Computed values

With EAM (force field), we obtain for Ti2PtAu in P4/mmm a unit cell volume of 68.29 Å³, a number of atoms in the cell of 4 and a volume per atom of 17.07 Å³. With LDA, we obtain for RhMo in #166 a unit cell volume (hexagonal axes, 6 atoms) of 84.52 Å³. Calculations on β-MoSi2 in P6222 with LDA yield a unit cell volume of 117.1 Å³ and a number of atoms in the cell of 9. With PBEsol, we obtain for HgCd4SeTe4 in #160 a unit-cell volume (hexagonal axes) of 989.3 Å³ and a number of atoms in the cell of 30. Calculations on NiPO2F3 in #9 with r²SCAN+U+rVV10 yield a cell volume (Z = 4) of 370.7 Å³. Calculations on Zn2PdAg3Ca4 in #5 with PET-OMat-S (machine-learned potential) yield a conventional cell volume (20 atoms) of 473.7 Å³. Calculations on V4La3SrO12 in #6 with r2SCAN yield a unit cell volume (Z = 1) of 236.4 Å³. Calculations on SiSTe in #14 with PET-OMAD-S+D3(BJ) (machine-learned potential) yield a cell volume V (Z = 4) of 309.3 Å³. Calculations on AgNaO in #139 with PBEsol yield a unit cell volume (24 atoms) of 406.4 Å³. Calculations on Mo3Nb7 in C2/m with PBEsol yield a cell volume V of 334.4 Å³ and a number of atoms in the cell of 20. With SevenNet-l3i5 (machine-learned potential), we obtain for NiFe3B4 in #44 a conventional cell volume of 128.3 Å³, a number of formula units Z of 2 and a volume per atom of 8.021 Å³. Calculations on In2MgSiO6 in #148 with PBEsol yield a cell volume V (hexagonal axes) of 307.5 Å³ and a number of formula units Z of 3. With PBE+D3(BJ), we obtain for PNbS4 in #8 a conventional cell volume (Z = 2) of 213.0 Å³. Calculations on CuPtCo2 in #47 with EAM (force field) yield a unit-cell volume (Z = 1) of 47.67 Å³. Calculations on alpha-Ga2O3 in #167 with SevenNet-0+D3(BJ) (machine-learned potential) yield a conventional cell volume (hexagonal axes, 30 atoms) of 296.6 Å³. Calculations on CoGe in P63/mmc with LDA yield a unit cell volume (4 atoms) of 61.49 Å³ and a volume per atom of 15.37 Å³. Calculations on Mg3N2 in #115 with r2SCAN yield a unit cell volume of 65.65 Å³ and a number of formula units Z of 1. With mBEEF, we obtain for SrGeP2O8 in C2/m a cell volume V (Z = 2) of 298.4 Å³. With PBEsol, we obtain for Mo8C3P in P422 a volume of the conventional unit cell (Z = 1) of 145.1 Å³ and a volume per atom of 12.09 Å³. Calculations on AlIn2P3 in #44 with PBEsol yield a unit cell volume of 282.3 Å³, a number of atoms in the cell of 12 and a volume per atom of 23.53 Å³. With PBEsol, we obtain for NiAuAg2 in R3m a volume of the unit cell (hexagonal axes) of 182.6 Å³, a number of atoms in the cell of 12 and a volume per atom of 15.22 Å³. With r²SCANh, we obtain for Al2BeS4 in #62 a unit cell volume (28 atoms) of 503.2 Å³. With PBE, we obtain for L21 AlZrPd2 a volume of the conventional unit cell of 269.8 Å³ and a number of atoms in the cell of 16. Calculations on SmKS2 in #166 with r2SCAN yield a conventional cell volume (hexagonal axes) of 328.0 Å³ and a number of atoms in the cell of 12.